Calculated properties

We ran r2SCAN meta-GGA on AgZn3Ga12 [C2/m] (remark: elastically unstable) and found that its crystal density is 6.75 g/cc. When MnCoB2 [Pmc21] is calculated with r²SCAN with spin–orbit coupling, the Co orbital moment for magnetization along the b axis is 0.022 μ_B and the orbital magnetic moment of cobalt with spins along the a axis is 0.011 μ_B. When monoclinic Ti$_3$CuAu$_2$ [P2$_1$/m] is calculated with r2SCAN meta-GGA, the compression modulus is 143 GPa. When monoclinic Zr$_4$PTe$_4$ [C2/m] is calculated with r²SCAN+rVV10, the number of electrons in occupied 4d states per Zr atom is 3.1, the occupied Zr 4d band center relative to the Fermi level is -2.95 eV, the number of electrons in occupied 3p states per P atom is 3.6, the occupied P 3p band center relative to the Fermi level is -4.48 eV, the number of electrons in occupied 5s states per Te atom is 1.7 and the occupied Te 5s band center relative to the Fermi level is -11.90 eV. We ran r²SCAN+rVV10 on amorphous Sn13Sb6Ge5Se76 (remark: a learned potential made the glass) and found that its volumetric mass density is 4.74 g/cc. When the orthorhombic V$_3$Ru (001) surface [Cmcm] (film thickness 6.3 Å) is calculated with r2SCAN meta-GGA, the surface energy is 3.12 J m⁻². When tetragonal Fe$_3$Co [P4/mmm] is calculated with GGA-PBEsol, the intrinsic resistivity at 300 K is 5.4 micro-ohm cm. We ran PBEsol+DMFT on a (001) slab of ScTiSi (≈7-Å-thick layer with the outermost Sc substituted by Y, indices in the ordered crystal's lattice basis) and found that its largest screened d-shell local moment in the paramagnetic phase is 0.324 μ_B, its largest equal-time local magnetic moment of any d shell is 1.653 μ_B and its QP mass enhancement is 1.327.